At the HISS level, Sc3C2 in C2/m shows a volume of the unit cell (10 atoms) of 167.9 Å³.

According to rigid-ion Morse (force field), 9R-barium germanate in R-3m has a cell volume (hexagonal axes) of 592.6 Å³ and a number of formula units Z of 9.

According to PBEsol+D3(BJ), cadmium oxide (CdO) in Fm-3m has a volume of the conventional unit cell of 101.8 Å³ and a number of atoms in the cell of 8.

According to r2SCAN, CaY3S4 in I4/mmm has a unit-cell volume (Z = 2) of 342.2 Å³.

At the r2SCAN level, Y3Ni2CuGa3 in P-62m shows a volume of the conventional unit cell of 161.3 Å³ and a number of atoms in the cell of 9.

At the RPBE level, cubic boron nitride shows a volume of the conventional unit cell of 48.40 Å³ and a number of atoms in the cell of 8.

At the r2SCAN+rVV10 level, SrFeSn2Ge in I4mm shows a unit cell volume of 233.1 Å³ and a number of atoms in the cell of 10.

At the PET-MAD-S 1.6 (machine-learned potential) level, Cd2SiO4 in Fddd shows a volume of the conventional unit cell of 699.6 Å³, a number of atoms in the cell of 56 and a volume per atom of 12.49 Å³.

At the r2SCAN level, LaCoGeN in P4/nmm shows a unit cell volume of 126.9 Å³ and a number of atoms in the cell of 8.

According to PBEsol, TiTaCoAl5 in P4/mmm (remark: not the ground state) has a cell volume of 120.8 Å³ and a number of formula units Z of 1.

At the PET-OMat-S (machine-learned potential) level, HfZrNi2Si4 in Pm shows a unit cell volume of 114.8 Å³ and a number of atoms in the cell of 8.

At the r2SCAN level, Ni2GaAl in Fm-3m shows a unit-cell volume of 188.8 Å³, a number of formula units Z of 4 and a volume per atom of 11.80 Å³.

According to r2SCAN, Y4CTe in C2/c has a unit cell volume of 639.1 Å³ and a number of atoms in the cell of 24.

At the r2SCAN+U level, CsTi2V3O12 in R-3c shows a volume of the unit cell (hexagonal axes, Z = 6) of 1662 Å³.

According to SOGGA11, BaCrF6 in R-3m has a unit cell volume (hexagonal axes) of 433.1 Å³ and a number of formula units Z of 3.

At the PBEsol level, CrNbF6 in P4/mmm shows a cell volume (8 atoms) of 125.8 Å³ and a volume per atom of 15.72 Å³.

At the MACE-MPA-0 (machine-learned potential) level, NiAsO4 in I41md shows a unit cell volume of 233.3 Å³ and a number of formula units Z of 4.

According to optB86b-vdW, SnZnSe2 in R3m has a unit cell volume (hexagonal axes, 12 atoms) of 329.9 Å³.

At the PET-OMAD-S (machine-learned potential) level, wurtzite aluminum antimonide in P63mc shows a cell volume (Z = 2) of 116.5 Å³.

According to PBE, Na3As-type potassium arsenide in P63/mmc has a volume of the conventional unit cell (8 atoms) of 308.9 Å³.

At the r2SCAN+U level, Fe3O(TeO3)3Cl in P21/c shows a volume of the unit cell (Z = 4) of 984.0 Å³.

At the SevenNet-l3i5 (machine-learned potential) level, Au2GeBi2 in P-1 shows a conventional cell volume of 247.4 Å³, a number of formula units Z of 2 and a volume per atom of 24.74 Å³.

According to PBE, TiZr2TaSi4 in Pmm2 has a unit cell volume of 133.4 Å³, a number of atoms in the cell of 8 and a volume per atom of 16.67 Å³.

According to OFR2, TaCoGe in F-43m has a unit cell volume of 179.9 Å³, a number of atoms in the cell of 12 and a volume per atom of 14.99 Å³.

According to r2SCAN+rVV10, Mg3ZnO4 in R-3m has a unit-cell volume (hexagonal axes) of 224.0 Å³ and a number of formula units Z of 3.

At the PBEsol level, Au3In3BiSb2 in P3m1 shows a unit-cell volume of 225.0 Å³, a number of formula units Z of 1 and a volume per atom of 25.00 Å³.

At the LDA level, PbSb2S2Te2 in R-3m shows a conventional cell volume (hexagonal axes) of 580.5 Å³, a number of atoms in the cell of 21 and a volume per atom of 27.64 Å³.

According to PBE+D4, Li6NBr3 in Fm-3m has a unit cell volume (Z = 4) of 705.6 Å³.

According to LDA, SrAg2S2 in I4/mmm has a unit cell volume (10 atoms) of 197.5 Å³.

At the PBE level, carbon dioxide (CO2) in Fd-3m shows a volume of the unit cell of 255.7 Å³, a number of atoms in the cell of 24 and a volume per atom of 10.66 Å³.

At the PBEsol level, α-tellurium dioxide shows a cell volume V of 173.1 Å³, a number of atoms in the cell of 12 and a volume per atom of 14.42 Å³.

At the r2SCAN+rVV10 level, Tl2Cd2Te3 in Cmc21 shows a volume of the conventional unit cell of 957.6 Å³, a number of formula units Z of 4 and a volume per atom of 34.20 Å³.